{"compound": "tetragonal ordered Ba0.75Ca0.25Au", "space_group": "P4/mmm", "method": "r2SCAN", "optical dielectric constant (real part, 633 nm)": -2.6, "ε″(633 nm)": 5.2}
{"compound": "BaSr2Ag3", "space_group": "P4/mmm", "method": "r2SCAN", "optical dielectric constant (real part, 633 nm)": 1.7, "ε″(633 nm)": 8.2}
{"compound": "hexagonal Sc3AsTe3", "space_group": "P6_3/m", "method": "r2SCAN+rVV10", "optical dielectric constant (real part, 633 nm)": 12, "ε″(633 nm)": 7.6}